| crystal | symmetry | theory | resistivity–mean free path product along the worst axis [×10⁻¹⁶ Ω m²] |
|---|---|---|---|
| Sn4AgNi3Y2 | P-4m2, tetragonal | r²SCAN | 19.0 |